Simulation summary

Q: What does HSE give for electrons in K3ErV2O8 in P-3m1?
A: The thermopower S with 1e+18 carriers/cm³ at 600 K is -711 μV/K, the thermopower S with 1e+19 carriers/cm³ at 600 K is -513 μV/K, the thermopower S with 1e+20 carriers/cm³ at 600 K is -317 μV/K and the thermopower S with 1e+21 carriers/cm³ at 600 K is -141 μV/K.

Q: What does an optimally tuned hybrid (PBE-based) give for W4B4Se11S in P-3m1, trigonal?
A: The SR exact-exchange weight from optimal tuning is 6.8 % and the spatial spread of the Wannier orbital on which the hybrid functional is tuned is 4.16 Å².

Task: estimate the r2SCAN+rVV10 result for Ag3IrBr8 in R-3m, rhombohedral.
Answer: ⟨q_Bader⟩(Ag) 0.58 e, ⟨q_Bader⟩(Ir) 0.79 e and ⟨q_Bader⟩(Br) -0.32 e

Task: estimate the r²SCAN result for SrGd2O4 in Fd-3m, cubic (300 K).
Answer: median mean free path of heat-carrying phonons 140 nm, median v_g of heat-carrying phonons 2.6 km/s and κ-weighted median phonon relaxation time 46 ps

Task: estimate the HSE result for YPdGa(0 0 1) surface in Pnma, orthorhombic (film thickness 15.0 Å) (remark: doubtful: it includes the strain energy of another functional's geometry).
Answer: surface formation energy 1.54 J m-2

Q: What does r2SCAN with HSE06 band edges give for a Ni_V center in LaV2O6(IO3) in Pbcm, orthorhombic (Wyckoff position 4c at (0.47, 0.25, 0))?
A: The unpaired electron count at charge +3 is 2, the unpaired electron count at charge 0 is 1, the unpaired electron count at charge -2 is 3 and the unpaired electron count at charge -3 is 2.

Task: estimate the HSE result for C6H12PN3 in R3m, rhombohedral.
Answer: calculated band-gap energy 5.09 eV

Q: What does GGA-PBEsol give for MgCrSi in P4/nmm, tetragonal?
A: The net magnetization is 0.00 Bohr magnetons per atom.

Task: estimate the r2SCAN+rVV10 with HSE06 band edges result for Pm-3m ScRh3(110) on R-3c LaAlO3(10-14) (remark: this method failed a lab check: a barrier's change between two metals on one substrate).
Answer: n-SBH 1.62 eV and p-SBH 3.63 eV

Q: What does r²SCAN give for TiNiSi-type LaPdSn?
A: The cell volume per atom is 24.6 Å3/atom.

Task: estimate the HSE result for a neutral Cl vacancy in a sheet of AsSeCl (36-atom cell).
Answer: calculated widest gap in the density of states around E_F 1.242 eV and largest local magnetic moment (spin contribution) 0.088 μB

Q: What does r2SCAN+U give for MnFe3O5 in Cmcm, orthorhombic?
A: The nearest-neighbour Fe–O distance is 1.96 Å and the nearest-neighbour Mn–O distance is 2.13 Å.

Task: estimate the r2SCAN+rVV10 result for CsCdSnCl5 in C2/c.
Answer: formation enthalpy -1.53 eV/atom

Q: What does r²SCAN give for NiPd6Al in Cmmm, orthorhombic?
A: The ρλ product along the least favorable axis is 24.3 ×10⁻¹⁶ Ω m².

Q: What does r²SCAN give for Sc3TiNi4 in P4/mmm?
A: The imaginary dielectric function ε_2 (interband only) at 3 eV is 16 and the imaginary dielectric function ε_2 (interband only) at 5 eV is 9.7.

Q: What does LDA give for NaPt2Be2 in I4/mmm, tetragonal?
A: The incompressibility is 63 GPa.